Simulation summary

1. RbCs2Cl3 [P-3m1, #164]: r2SCAN+D3(BJ) (remark: doubtful: it includes the strain energy of another functional's geometry) alloy formation enthalpy from the Pm-3m parent compounds CsCl and RbCl 9.756 meV/atom